DFT results

Crystal  Symmetry  System  Theory  Remark  Result
Cs(110)/KLaO2(10-14)  -  -  r2SCAN+rVV10  this method failed a lab check: work of separation  work of separation W_sep 0.159 J/m²
MgTiAu2  P6_3/mmc  -  GGA-PBEsol  doubtful  phonon-limited in-plane resistivity ρab at 300 K 108.5 μΩ cm; phonon resistivity ρph parallel to c at T = 300 K 101.6 μΩ cm; electron-phonon coupling constant λ 0.533; electron mean free path at 300 K 5.274 nm
Pr2Mn3Cu9As7  P-6  -  r²SCAN  -  ε″ (interband, 3 eV) 15; ε″ (interband, 5 eV) 8.2
LaAg2AlPb  I4mm  I4mm site ordering, fraction of unlike pairs = 100%  r²SCAN  -  volumetric mass density 8.255 g/cm^3; avg. NN distance rNN 2.782 angstrom; a-axis lattice constant 6.504 angstrom; c 22.40 angstrom
K2WBr6  I4/m  -  r2SCAN+U+rVV10  -  phonon contribution to the Helmholtz free energy (T = 50 K) 18 meV atom⁻¹; phonon contribution to the Helmholtz free energy (T = 100 K) 10 meV atom⁻¹; phonon contribution to the Helmholtz free energy (T = 200 K) -21 meV atom⁻¹; phonon contribution to the Helmholtz free energy (T = 298 K) -64 meV atom⁻¹; phonon contribution to the Helmholtz free energy (T = 600 K) -238 meV atom⁻¹; phonon contribution to the Helmholtz free energy (T = 1000 K) -530 meV atom⁻¹
CaIn2P2  P6_3/mmc  Se_{P} defect, optimal growth conditions for forming the defect  r2SCAN with HSE06 band edges  -  E_form (EF at midgap) 1.30 eV
antifluorite Na2S  Fm-3m  Br on S's site  HSE  -  ε(+1/0) − Ev 3.42 eV; donor ionization energy (+1/0) 0.11 eV
NbPtAl  P6_3/mmc  -  r²SCAN  -  formation enthalpy -0.76 eV per atom
Na3Ca3AlSb4  P6_3mc  300 K  r2SCAN+rVV10  -  κ_lat 0.96 W/m-K; κ_lat without phonon-isotope scattering 0.96 W/m-K; lattice thermal conductivity at a grain size of 100 nm 0.72 W/m-K; thermal diffusivity due to phonons 0.72 mm²/s; isochoric heat capacity Cv 1.33 MJ/(m³ K); heat-capacity-weighted anharmonic linewidth-to-frequency ratio in percent 4.0
NbCoCu4  F-43m  +3% biaxial strain in the (001) plane, other dimensions held  BEEF-vdW  -  energy relative to the unstrained structure 23.79 meV atom⁻¹; mean in-plane normal stress in the tension-positive convention 9.399 GPa
Co5GaS8  F-43m  -  r²SCAN  -  mean Co Bader volume 10.0 Å³; mean Ga Bader volume 12.8 Å³; mean S Bader volume 19.2 Å³
Sc3Pd2Cu  P-3m1  -  r²SCAN  -  bulk elastic modulus 112 GPa
SrCaMg  I4mm  -  r²SCAN  -  average Bader charge of Sr 1.03 e; average Bader charge of Ca 0.75 e; average Bader charge of Mg -1.78 e
Pnma YCuS2(100) on C2/c GdNbO4(110)  -  -  r2SCAN+rVV10 with HSE06 band edges  4f levels left out  valence band offset (film relative to the substrate) 2.79 eV; conduction band offset (film relative to the substrate) 0.254 eV
vanadium(IV) oxyfluoride  P2_1/c  -  r2SCAN+U  -  splitting between the top valence band and the next same-spin band 0.00 eV
TiNbZnIn  Pmmm  -  r²SCAN  -  cell volume per atom 17.3 A^3/atom
HfTi5C6  C2/m  -  r²SCAN  -  bulk elastic modulus 257 GPa
Ca3B7C13  Pmm2  -  GGA-PBEsol  -  net magnetization 0.00 μ_B/atom
Be3N2  Ia-3  -  r2SCAN shifted to the HSE06 gap  -  direct-transition absorption onset at α = 10 × 10⁴ cm⁻¹ 7.48 eV; α_dir(589 nm) 0.00 per μm; maximum theoretical PV efficiency for a 0.5-micrometer-thick absorber (direct absorption only) 0.0 %
MgIrSb  Pnma  antimony-121 Mössbauer spectra  r²SCAN  -  chemical isomer shift of antimony with respect to InSb 2.01 mm/s; quadrupolar coupling constant at the Sb nucleus -5.28 mm/s; EFG Vzz (Sb) 12.0 ×10²¹ V/m²; asymmetry parameter of the electric field gradient at Sb 0.61
Rh2VSn  I4/mmm  -  MACE-MPA-0 (a learned potential that was trained on PBE), at its own relaxed structure and not DFT's  -  formation enthalpy -0.43 eV per atom
RbAgMoCl6  P312  -  r2SCAN+U+rVV10  -  absolute value of the nuclear quadrupole coupling constant of chlorine 21.6 MHz; maximum chlorine nuclear quadrupole resonance (NQR) frequency 11.5 MHz
Ga3P2As  P3m1  +3% isotropic strain within the (0001) plane  GGA-PBEsol  -  energy relative to the unstrained structure 19.12 meV atom⁻¹; mean in-plane normal stress in the tension-positive convention 4.887 GPa
La4GaSeS2  P2/m  -  r2SCAN+rVV10  -  absorption cross section per unit volume of a small sphere in water from 400 to 700 nm 28 μm²/μm³; absorption cross section per unit volume of a small sphere in water from 700 to 1350 nm 10 μm²/μm³
Pr3Cu4Sn4  Immm  -  r²SCAN  -  plasma energy ħω_p along a 3.6 eV; b-axis plasma energy 2.7 eV; plasma frequency ωp along c 2.4 eV
BaV6O11  P6_3/mmc  -  PBE+D3  -  cell volume per atom 10.4 A^3/atom
dicopper oxide  Pn-3m  (Mg_{Cu} + Na_{Cu}) complex  HSE  the host may rearrange around Mg_Cu–Na_Cu(0); the host may rearrange around Mg_Cu–Na_Cu(-1)  metastable acceptor ionization energy (0/-1) 1.36 eV; metastable Ec − ε(0/-1) 0.67 eV
laurionite-type barium hydroxide iodide  -  K_{Ba} defect  r2SCAN+rVV10 with HSE06 band edges  further charges may be stable  number of unpaired electrons in the 0 charge state 1; number of unpaired electrons in the -1 charge state 0.00
RbKUO4  I4mm  -  r²SCAN  -  energy spacing of the two uppermost valence bands 0.22 eV
SrCaAl2  Amm2  -  r²SCAN  -  ε″ (interband, 3 eV) 6.4; ε″ (interband, 5 eV) 4.9
LiMgPdSn-type MnCoNiAl  -  -  HSE  -  bulk elastic modulus 135 GPa
CaAl2Si3O10  Cc  -  r²SCAN  -  EFG Vzz (Ca) -2.24 ×10²¹ V/m²; asymmetry parameter of the electric field gradient at Ca 0.76; absolute value of the nuclear quadrupole coupling constant of calcium 2.21 MHz; maximum calcium nuclear quadrupole resonance (NQR) frequency 0.444 MHz